Calculated properties

HfGe3Zr4N2 (Fmmm, orthorhombic) by r2SCAN → unit cell volume 703.8 Å³, number of formula units Z 4, volume per atom 17.60 Å³